Computed values

RhNi₂Te₆(101̄0) surface in P3̄1m, No. 162, slab thickness = 11.6 Å / r2SCAN (remark: doubtful: the cells may differ in a second way, such as a distortion that only some of them made, so their differences needn't come from the stated change) / z_max − z_min of the slab's atomic positions: 9.918 Å